compound	space group	case	functional	remark	substitutional energy [eV]
Cd6SSe2Te3	No. 25	As replacing Se (As_Se), 1 in 4	r2SCAN+rVV10	doubtful: it includes the strain energy of another functional's geometry	2.0
AlB2-type ScB2	-	vanadium replacing Sc, 1 in 8	r2SCAN meta-GGA	-	0.4
La4AsTe3	No. 65	Cl replacing Te (Cl_Te) (site 2 of 2), 1 in 12	DFT (PBEsol)	-	-0.1
Tl2TeCl2Br4	No. 12	Cd replacing Tl (Cd_Tl), 1 in 8	MS1	doubtful: it includes the strain energy of another functional's geometry	1.3
TaV2MoO6	No. 1	N replacing O (N_O) (site 2 of 2), 1 in 18	r2SCAN meta-GGA	doubtful	2.6
Y6CoCu5	C2/m	Li substituting for Cu (site 2 of 3), 1 in 10	DFT (PBEsol)	-	0.6
Zr2MnIr2CuAl2	No. 115	Pt replacing Ir (Pt_Ir) (site 1 of 2), 1 in 8	HSE06 hybrid DFT	-	-0.2
Mo3SnS6Se2	No. 156	N replacing S (N_S) (site 2 of 6), 1 in 18	DFT-LDA	doubtful: it includes the strain energy of another functional's geometry	1.5